First-principles data

compound  space group  method  result
monoclinic ZnGa$_{2}$Te$_{2}$S$_{2}$  C2  r2SCAN+rVV10  hole mass (along a) 0.14 m_e; hole mass (along b) 1.3 m_e; hole mass (normal to the ab plane) 9.3 m_e
K3Sc2InO6  C2/m  r2SCAN meta-GGA  hole mass (at 2° from a) 2.9 m_e; hole mass (along b) 3.2 m_e; hole mass (at 2° from the normal to the ab plane) 9.0 m_e
trigonal NiGaAtO$_{6}$  P$\bar{3}$1c  r2SCAN+U  hole mass (in the ab plane) 7.7 m_e; hole mass (along c) 1.6 m_e
trigonal HoErO$_{2}$(CN$_{2}$)  P3m1  r2SCAN meta-GGA  hole mass (in the ab plane) 2.6 m_e; hole mass (along c) 3.6 m_e
triclinic KMn(SeO$_{4}$)$_{2}$  P$\bar{1}$  r2SCAN meta-GGA  hole mass (at 3° from [1−10]) 1.9 m_e; hole mass (at 7° from [110]) 42 m_e
rhombohedral CeCoF$_{6}$  R$\bar{3}$m  r2SCAN+U  hole mass (along c) 29 m_e
trigonal Rb$_{2}$BaO$_{2}$  P$\bar{3}$m1  r2SCAN+rVV10  hole mass (in the ab plane) 3.5 m_e
trigonal K$_{3}$NaOs$_{2}$O$_{8}$  P$\bar{3}$m1  r2SCAN meta-GGA  hole mass (in the ab plane) 9.5 m_e; hole mass (along c) 41 m_e
LaVO4  P4/nbm  r2SCAN meta-GGA  hole mass (in the ab plane) 2.0 m_e
triclinic C$_{12}$H$_{12}$Cl$_{3}$FN$_{4}$O$_{3}$S  P1  r2SCAN+rVV10  hole mass (at 3° from the normal to the bc plane) 5.7 m_e; hole mass (at 8° from b) 36 m_e
C11H9F3N2O3  P-1  r2SCAN+rVV10  hole mass (at 2° from a) 1.9 m_e; hole mass (at 2° from the normal to the ab plane) 22 m_e
trigonal K$_{3}$PaGe$_{2}$O$_{8}$  P$\bar{3}$m1  r2SCAN meta-GGA  hole mass (in the ab plane) 14 m_e; hole mass (along c) 17 m_e
rhombohedral Cs$_{3}$K$_{3}$MgF$_{8}$  R$\bar{3}$m  r2SCAN meta-GGA  hole mass (in the ab plane) 9.2 m_e; hole mass (along c) 2.6 m_e
tetragonal potassium aluminium tetrafluoride  P4/mbm  r2SCAN meta-GGA  hole mass (in the ab plane) 11 m_e; hole mass (along c) 4.4 m_e
rhombohedral CaMn(SeO$_{4}$)$_{2}$  R$\bar{3}$  r2SCAN+U  hole mass (in the ab plane) 4.3 m_e; hole mass (along c) 20 m_e
orthorhombic Ag$_{2}$CoF$_{4}$  Pbca  r2SCAN+U  hole mass (along b) 6.4 m_e; hole mass (along c) 12 m_e; hole mass (along a) 12 m_e
trigonal WMo$_{2}$Br$_{12}$  P$\bar{3}$1m  r2SCAN+U+rVV10  hole mass (in the ab plane) 4.7 m_e; hole mass (along c) 3.0 m_e
monoclinic cupric selenite  C2/m  r2SCAN+rVV10  hole mass (at 4° from a) 2.7 m_e; hole mass (along b) 24 m_e; hole mass (at 4° from the normal to the ab plane) 25 m_e
KFeF4  Pnma  r2SCAN+U  hole mass (along c) 3.4 m_e; hole mass (along a) 6.3 m_e; hole mass (along b) 9.7 m_e
monoclinic BaGeSe$_{2}$  C2/c  r2SCAN+rVV10  hole mass (along b) 1.2 m_e; hole mass (at 12° from the normal to the bc plane) 1.6 m_e; hole mass (at 12° from c) 3.0 m_e
triclinic RbPd(SO$_{4}$)$_{2}$  P$\bar{1}$  r2SCAN meta-GGA  hole mass (at 4° from a) 2.2 m_e; hole mass (at 21° from b) 37 m_e
tetragonal FrRb$_{2}$Ga$_{9}$  I$\bar{4}$m2  r2SCAN meta-GGA  hole mass (in the ab plane) 0.18 m_e; hole mass (along c) 1.0 m_e
PbMgCr2O8 (lead magnesium chromium oxide)  P-3m1, trigonal  r2SCAN meta-GGA  hole mass (in the ab plane) 1.6 m_e; hole mass (along c) 15 m_e
CsKCo2Cl8  P-1  r2SCAN+U+rVV10  hole mass (at 10° from [011]) 3.4 m_e; hole mass (at 24° from b) 15 m_e; hole mass (at 4° from the normal to the bc plane) 49 m_e
C6H8Cl2N4O8  P21/c  r2SCAN+rVV10  hole mass (along a) 3.2 m_e
KNaPbS2  C2/m  r2SCAN+rVV10  hole mass (at 14° from a) 1.7 m_e; hole mass (along b) 2.3 m_e; hole mass (at 14° from the normal to the ab plane) 8.1 m_e
CuHgSBr  Pbam  r2SCAN meta-GGA  hole mass (along c) 0.54 m_e; hole mass (along a) 10 m_e
monoclinic Rb$_{4}$As$_{2}$Se$_{5}$  Cm  r2SCAN+rVV10  hole mass (along b) 2.1 m_e; hole mass (at 14° from the normal to the ab plane) 2.8 m_e; hole mass (at 14° from a) 6.4 m_e
RbIrF6  P-1  r2SCAN meta-GGA  hole mass (at 6° from [111]) 41 m_e
trigonal Bi$_{2}$ZnO$_{6}$  P$\bar{3}$1m  r2SCAN meta-GGA  hole mass (in the ab plane) 12 m_e; hole mass (along c) 1.6 m_e
BiFe2GaO6  C2/c  r2SCAN+U  hole mass (at 6° from the normal to the bc plane) 2.1 m_e; hole mass (at 6° from c) 4.0 m_e; hole mass (along b) 8.1 m_e
rhombohedral LiSr$_{3}$SbO$_{6}$  R$\bar{3}$c  r2SCAN meta-GGA  hole mass (in the ab plane) 3.7 m_e; hole mass (along c) 1.7 m_e